DFT results

formula, symmetry, theory, result
C₂₂H₁₆N₂O₈, P1̄, r²SCAN+rVV10 shifted to the HSE06 gap, long-wavelength refractive index 1.87; electronic dielectric constant 3.50; refractive index n (λ = 589 nm) 1.98; Δn(λ → ∞) 0.637; optical birefringence at 589 nm 0.808; constringence 9.1
zirconium titanium sulfide Zr₃TiS₈, R3̄m, r²SCAN+rVV10 shifted to the HSE06 gap, long-wavelength refractive index 2.98; electronic dielectric constant 8.91; refractive index n (λ = 589 nm) 3.84; Δn(λ → ∞) 0.536; optical birefringence at 589 nm 1.045; absorption threshold for vertical transitions at α = 1 μm⁻¹ 1.65 eV